At the r²SCAN+U level, BaMn(CO3)F2 in P63/m (remark: without LO-TO splitting) shows a highest zone-center phonon of 1465 cm-1.
According to r2SCAN meta-GGA, CuHg2AlS4 in I-4 (remark: without LO-TO splitting) has a highest zone-center phonon of 431 cm-1.